Computed values

We ran GGA-PBEsol on tetragonal HfMn2Ni9 (space group P4/mmm) (uniaxial strain ∥ [100]: +0.75%) and found that its net moment is 0.74 μB/atom.

When HfFeCo2B (space group P4/mmm) is calculated with r²SCAN, the density is 10.6 g/cm³.

When W(110) (Im-3m) on CuAl(11-2) (C2/m) is calculated with r2SCAN+rVV10, the work of separation is 4.11 J/m², the shortest distance across is 2.51 Å and the contact potential is 0.74 eV.

We ran r²SCAN on orthorhombic Y3Ga2Sn2 (space group Immm) and found that its field gradient Vzz (Ga) is 3.71 ×10²¹ V/m², its field gradient's asymmetry (Ga) is 0.42, its quadrupole coupling size (Ga) is 15.3 MHz, its highest NQR line (Ga) is 7.88 MHz, its field gradient Vzz (Sn) is -9.97 ×10²¹ V/m² and its field gradient's asymmetry (Sn) is 0.29.

When hexagonal LaRh3Ga2 (space group P6/mmm) is calculated with r²SCAN, the absorption of a small sphere in water (400 to 700 nm) is 20 μm²/μm³ and the absorption of a small sphere in water (700 to 1350 nm) is 4.6 μm²/μm³.

We ran r²SCAN on orthorhombic TbAgAs2 (space group Pnma) and found that its wavelength (dip in reflectance) is 390 nm and its reflectance (dip in reflectance) is 42 %.

When AuSn2Sb (space group R3m) is calculated with GGA-PBEsol, the energy of formation is -0.05 eV/atom.

When La3Mg4In4 (space group Immm) is calculated with r²SCAN, the permittivity at 633 nm (ε1) is -1.6 and the permittivity at 633 nm (ε2) is 29.

We ran r2SCAN+rVV10 shifted to the HSE06 gap on Tl3YSc2Se6 (space group C2/m) and found that its refractive index at 589 nm (along a) is 3.14, its refractive index at 589 nm (along b) is 3.15 and its refractive index at 589 nm (perpendicular to the ab plane) is 3.38.

When C4H10N4S2 (space group P21/c) is calculated with r2SCAN+D3(BJ), the mean electron mass is 1.22 m_e.

We ran r2SCAN+rVV10 on Ba2SnAs2 (space group P21/c) and found that its mean Bader basin volume (Ba) is 28.8 Å³, its mean Bader basin volume (Sn) is 29.1 Å³ and its mean Bader basin volume (As) is 39.6 Å³.

We ran r²SCAN on Mg2Ir6B (space group Fm-3m) and found that its bulk modulus is 253 GPa.

When Chevrel phase EuMo6S8 is calculated with r²SCAN, the nearest neighbours (Mo–S) is 2.40 Å and the nearest neighbours (Eu–S) is 2.81 Å.

When Ba3SiF (space group C2/m) is calculated with r2SCAN+rVV10, the shear modulus is 9.9 GPa, the Young's modulus is 25.1 GPa, the Poisson ratio is 0.26, the density is 4.18 g/cm³, the hydrostatic bulk modulus is 16.6 GPa and the universal anisotropy index is 1.4.

When SnSi7GeC (space group Cm) is calculated with HSE, the energy of formation is 0.21 eV/atom.

We ran r²SCAN on orthorhombic La2Zn2Ga (space group Cmmm) and found that its spin polarisation at Fermi level is -2 %.